When Ti2GaN in No. 160 is calculated with r2SCAN, the 2p orbital population per N atom (occupied states) is 4.1 and the normalized first moment of the occupied N 2p projected density of states about EF is -5.57 eV.